{"formula": "YAg6In6", "sg": "Immm", "xc": "r2SCAN", "interband contribution to ε2 at 0.5 eV": 63, "interband contribution to ε2 at 0.75 eV": 52, "interband contribution to ε2 at 1 eV": 41, "interband contribution to ε2 at 1.25 eV": 39, "interband contribution to ε2 at 1.5 eV": 35, "interband contribution to ε2 at 2 eV": 28}
{"formula": "Rh5Ge2As", "sg": "Pbam", "xc": "r2SCAN", "interband contribution to ε2 at 3 eV": 13, "interband contribution to ε2 at 5 eV": 11}
{"formula": "Au5Sb", "sg": "P4/mmm", "xc": "r2SCAN", "interband contribution to ε2 at 3 eV": 12, "interband contribution to ε2 at 5 eV": 5.3}
{"formula": "In2Sn", "sg": "C2/m", "xc": "r2SCAN", "interband contribution to ε2 at 0.5 eV": 134, "interband contribution to ε2 at 0.75 eV": 96, "interband contribution to ε2 at 1 eV": 71, "interband contribution to ε2 at 1.25 eV": 51, "interband contribution to ε2 at 1.5 eV": 38, "interband contribution to ε2 at 2 eV": 23}
{"formula": "NbRuRhGa", "sg": "F-43m", "xc": "r2SCAN", "interband contribution to ε2 at 0.5 eV": 40, "interband contribution to ε2 at 0.75 eV": 26, "interband contribution to ε2 at 1 eV": 16, "interband contribution to ε2 at 1.25 eV": 11, "interband contribution to ε2 at 1.5 eV": 13, "interband contribution to ε2 at 2 eV": 21}
{"formula": "Ca2Ga4Pd3Rh", "sg": "P-4m2", "xc": "r2SCAN", "interband contribution to ε2 at 3 eV": 5.9, "interband contribution to ε2 at 5 eV": 5.3}
{"formula": "Ca3ScZn4", "sg": "P4/mmm", "xc": "r2SCAN", "interband contribution to ε2 at 0.5 eV": 69, "interband contribution to ε2 at 0.75 eV": 48, "interband contribution to ε2 at 1 eV": 17, "interband contribution to ε2 at 1.25 eV": 12, "interband contribution to ε2 at 1.5 eV": 11, "interband contribution to ε2 at 2 eV": 8.3}
{"formula": "AgIn5Mg6", "sg": "Cmmm", "xc": "r2SCAN", "interband contribution to ε2 at 0.5 eV": 83, "interband contribution to ε2 at 0.75 eV": 34, "interband contribution to ε2 at 1 eV": 16, "interband contribution to ε2 at 1.25 eV": 28, "interband contribution to ε2 at 1.5 eV": 29, "interband contribution to ε2 at 2 eV": 27}
{"formula": "La4Pt", "sg": "I4/m", "xc": "r2SCAN", "interband contribution to ε2 at 3 eV": 8.2, "interband contribution to ε2 at 5 eV": 6.2}
{"formula": "Y5BS4", "sg": "I4/m", "xc": "r2SCAN", "interband contribution to ε2 at 3 eV": 4.8, "interband contribution to ε2 at 5 eV": 4.9}
{"formula": "Ir5RuW2", "sg": "Amm2", "xc": "r2SCAN", "interband contribution to ε2 at 3 eV": 37, "interband contribution to ε2 at 5 eV": 14}
{"formula": "Ca2CuGe4Rh3", "sg": "P-4m2", "xc": "r2SCAN", "interband contribution to ε2 at 0.5 eV": 105, "interband contribution to ε2 at 0.75 eV": 66, "interband contribution to ε2 at 1 eV": 37, "interband contribution to ε2 at 1.25 eV": 26, "interband contribution to ε2 at 1.5 eV": 18, "interband contribution to ε2 at 2 eV": 7.4}
{"formula": "Nb3Rh2V3", "sg": "Pmm2", "xc": "r2SCAN", "interband contribution to ε2 at 3 eV": 17, "interband contribution to ε2 at 5 eV": 12}
{"formula": "GaPtRhZn", "sg": "F-43m", "xc": "r2SCAN", "interband contribution to ε2 at 3 eV": 10, "interband contribution to ε2 at 5 eV": 5.5}
{"formula": "Pd7Cu2Zn2", "sg": "C2/m", "xc": "r2SCAN", "interband contribution to ε2 at 3 eV": 12, "interband contribution to ε2 at 5 eV": 5.1}
{"formula": "GaInZn11", "sg": "C2/m", "xc": "r2SCAN", "interband contribution to ε2 at 3 eV": 7.6, "interband contribution to ε2 at 5 eV": 1.6}
{"formula": "BLa2Rh6", "sg": "Fm-3m", "xc": "r2SCAN", "interband contribution to ε2 at 3 eV": 9.5, "interband contribution to ε2 at 5 eV": 16}
{"formula": "Ca6Mg5Sn", "sg": "Cmmm", "xc": "r2SCAN", "interband contribution to ε2 at 3 eV": 6.9, "interband contribution to ε2 at 5 eV": 2.4}
{"formula": "Y2Au3Al4Sn", "sg": "P-4m2", "xc": "r2SCAN", "interband contribution to ε2 at 0.5 eV": 55, "interband contribution to ε2 at 0.75 eV": 37, "interband contribution to ε2 at 1 eV": 25, "interband contribution to ε2 at 1.25 eV": 21, "interband contribution to ε2 at 1.5 eV": 18, "interband contribution to ε2 at 2 eV": 21}
{"formula": "Ge3SnSr2Zn4", "sg": "P-4m2", "xc": "r2SCAN", "interband contribution to ε2 at 3 eV": 23, "interband contribution to ε2 at 5 eV": 6.4}
{"formula": "MnTi2W2", "sg": "I4/mmm", "xc": "r2SCAN", "interband contribution to ε2 at 0.5 eV": 66, "interband contribution to ε2 at 0.75 eV": 42, "interband contribution to ε2 at 1 eV": 35, "interband contribution to ε2 at 1.25 eV": 28, "interband contribution to ε2 at 1.5 eV": 26, "interband contribution to ε2 at 2 eV": 24}
{"formula": "Ga5Mg", "sg": "P-62m", "xc": "r2SCAN", "interband contribution to ε2 at 3 eV": 3.9, "interband contribution to ε2 at 5 eV": 0.94}
{"formula": "Cu5HfPt6", "sg": "Cmmm", "xc": "r2SCAN", "interband contribution to ε2 at 0.5 eV": 75, "interband contribution to ε2 at 0.75 eV": 44, "interband contribution to ε2 at 1 eV": 37, "interband contribution to ε2 at 1.25 eV": 28, "interband contribution to ε2 at 1.5 eV": 25, "interband contribution to ε2 at 2 eV": 18}
{"formula": "Al5Ru6Si", "sg": "Cmmm", "xc": "r2SCAN", "interband contribution to ε2 at 3 eV": 12, "interband contribution to ε2 at 5 eV": 6.4}